Simulation summary

compound, space group, system, theory, remark, result
C18H20N2, P21/c, -, r2SCAN+rVV10 shifted to the HSE06 gap, -, lowest photon energy with direct absorption coefficient α_dir ≥ 1 μm⁻¹ 4.34 eV; calculated onset energy in excess of the band gap Eg 0.03 eV; lowest photon energy with direct absorption coefficient α_dir ≥ 10 μm⁻¹ 4.51 eV; direct absorption coefficient at 589 nm 0.00 per μm; photovoltaic efficiency limit of a 0.5 μm film from direct optical transitions 0.0 %
Ti(0001)–1L-WSe2 interface, -, -, r2SCAN+rVV10, -, work per unit area to rigidly separate the interface 1.49 J/m2; out-of-plane spacing between the 2D layer and the electrode 2.39 Å; work function Φ of the contact 4.66 eV; vacuum level shift on adding the 2D layer -0.455 eV
Pd4AuIn, P-1, -, optB88-vdW, -, density of states N(E) averaged over approximately EF ± 0.4 eV 0.601 states/eV per atom
InN, -, (11-20) surface, DFT (r2SCAN), -, surface energy γ 1.53 J/m2
Sc2Si4O11, P-1, +1.6% [100] uniaxial strain, HSE06+D3(BJ), -, calculated E_gap 6.03 eV
Li2Pb2S3, C2/m, -, DFT (r2SCAN), -, mh* (harmonic average over directions) 0.662 mₑ; Hill shear modulus 19.26 GPa; E_Hill 47.33 GPa; isotropic Poisson ratio (VRH) 0.229; longitudinal wave speed cL in a polycrystal 3.185 km s⁻¹; transverse wave speed cT in a polycrystalline solid 1.889 km s⁻¹
P63/mmc Ru(10-10) on Fm-3m BaF2(110), -, -, r2SCAN+rVV10, -, minimum distance across the interface d_min 2.29 Å; interface dipole potential 2.82 eV
NaSrP, P-62m, -, r2SCAN+rVV10, -, D_calc 3.14 g/cm3; energy relative to competing phases -87 meV/atom; E_coh 3.21 eV/atom
K2NaScCl6, P21/c, -, r2SCAN+rVV10, -, average QTAIM atomic volume of K 21.2 Å^3; average QTAIM atomic volume of Na 8.8 Å^3; average QTAIM atomic volume of Sc 9.5 Å^3; average QTAIM atomic volume of Cl 33.0 Å^3
AuCuTa2, P4mm, -, DFT (r2SCAN), -, 5d-projected electron count per Ta site in the occupied bands 4.1; mean energy of the filled tantalum 5d states measured from the Fermi level -2.23 eV; 3d-projected electron count per Cu site in the occupied bands 9.7; mean energy of the filled copper 3d states measured from the Fermi level -3.18 eV; 5d-projected electron count per Au site in the occupied bands 9.6; mean energy of the filled gold 5d states measured from the Fermi level -5.33 eV
AlPd4Mn3, I4/mmm, -, DFT (r2SCAN), -, volume per atom 14.7 Å³ per atom
RhFe3Hf4, P4/mmm, -, PBEsol+SOC, -, density of states N(E) averaged over approximately EF ± 0.2 eV 0.583 states/eV per atom; highest spin magnetic moment among all atomic sites 0.543 μ_B; maximum absolute site-resolved orbital moment m_orb 0.015 μ_B
WSr3O6, R-3, "vacant O site, 18f (0.03, 0.18, 0.41), growth conditions giving the lowest defect formation energy", r2SCAN with HSE06 band edges, further charges may be stable, defect formation energy with EF halfway between the VBM and CBM -0.36 eV
Ta2Li8O9, P-1, -, r2SCAN shifted to the HSE06 gap, -, lowest photon energy with direct absorption coefficient α_dir ≥ 1 μm⁻¹ 5.81 eV; calculated onset energy in excess of the band gap Eg 0.22 eV; lowest photon energy with direct absorption coefficient α_dir ≥ 10 μm⁻¹ 6.25 eV; direct absorption coefficient at 589 nm 0.00 per μm; photovoltaic efficiency limit of a 0.5 μm film from direct optical transitions 0.0 %
Ti6N5, C2/m, -, DFT (r2SCAN), "metallic, and in good metals electrons carry most of the heat", K/G 1.54; longitudinal sound velocity 9.40 km s⁻¹; transverse speed of sound 5.55 km s⁻¹; Debye velocity 6.15 km s⁻¹; Debye temperature TD 841 K; minimum lattice thermal conductivity 2.4 W/m-K
Ta2Si3C4Ge, I-4m2, under biaxial strain of -4.5% in the (110) plane, DFT (r2SCAN), -, softest optical mode frequency at q = 0 (negative if unstable) 32.35 cm-1
amorphous Sn52In38Zn10 oxide, -, -, r2SCAN+rVV10, a learned potential made the glass, material density 6.64 g/cm3
AlAgNaF6, P42nm, -, DFT (r2SCAN), -, formation energy relative to the convex hull 52 meV/atom; E_coh 4.22 eV/atom; D_calc 4.05 g/cm3
Hg2Mn2MgTe5, Cm, in the ferromagnetic phase, hybrid DFT (HSE06), -, calculated E_gap 1.18 eV
CdHgSr, P-6m2, -, DFT (r2SCAN), -, unscreened free-electron (Drude) plasma energy 4.84 eV; −ε′/ε″ (633 nm) 1.1; solar absorptance of an opaque sample 33 %; luminous transmittance of a 10 nm thick film 46 %; hyperbolic bandwidth 0.00 eV
Ti5SiSb2, I4/mcm, -, DFT (r2SCAN), -, D_calc 6.14 g/cm3; energy relative to competing phases -35 meV/atom; E_coh 4.85 eV/atom; D(EF) 0.79 per eV per atom
orthorhombic ZrGe2(001)/tetragonal Ta2Si(101), -, -, r2SCAN+rVV10, -, work of separation 2.94 J/m2; minimum distance across the interface d_min 2.38 Å; work function of ZrGe2 minus that of Ta2Si 0.263 eV
Cu2SiSe3, Cc, electron carriers, r2SCAN with spin–orbit coupling, "The undoped crystal's own electrons and holes change the coefficient by 10 μV/K or more up to 10¹⁸ per cm³ at 900 K, and the second set's often at heavier doping and lower temperature too. Those values hang on the gap, and on giving electrons and holes the same relaxation time. r2SCAN usually makes a gap too narrow. HSE06 gives these bands a gap of 1.37 eV", "S (300 K, doping 1e+18 cm⁻³) -239 μV/K; S (300 K, doping 1e+19 cm⁻³) -89 μV/K; S (300 K, doping 1e+20 cm⁻³) -48 μV/K"
NiInO3, R3c, -, DFT-PBEsol, -, softest optical mode frequency at q = 0 (negative if unstable) 124.5 cm-1
HfO2, -, "Sn migration by the interstitial mechanism, monoclinic, charge +4", RPA+ on HSE06's orbitals, this method missed its lab check, (-1 0 2) in-plane migration barrier 2.66 eV
CaSb3F15, P212121, -, hybrid DFT (HSE06), -, calculated E_gap 5.85 eV
RhRuNiTa, Pmmm, -, DFT (r2SCAN), -, net μ_spin (SOC) 0.19 μB per formula unit
Ni4Zr3Ge4, Immm, -, DFT (r2SCAN), "metallic, and in good metals electrons carry most of the heat", Wiedemann–Franz estimate of κe at T = 300 K 16 W/m-K; K/G 1.73; longitudinal sound velocity 6.05 km s⁻¹; transverse speed of sound 3.46 km s⁻¹; Debye velocity 3.84 km s⁻¹; Debye temperature TD 464 K; minimum lattice thermal conductivity 1.2 W/m-K
Ti3LaBa2O9, Cmmm, -, r2SCAN+U, -, K0 185 GPa
Ba3Sc2O7, I4/mmm, -, DFT (r2SCAN), -, total magnetic moment per atom 0.17 μB/atom
NbCu3Se3S, R3m, -, DFT (r2SCAN), signs depend on the cell's orientation, EO coefficient r33 0.92 pm/V; EO coefficient r22 -0.83 pm/V; EO coefficient r51 -0.34 pm/V; EO coefficient r13 -0.25 pm/V
TaYBa2S6, R-3m, -, r2SCAN+rVV10, -, Bader partial charge averaged over Ba sites 1.57 e; Bader partial charge averaged over Y sites 1.97 e; Bader partial charge averaged over Ta sites 2.26 e; Bader partial charge averaged over S sites -1.23 e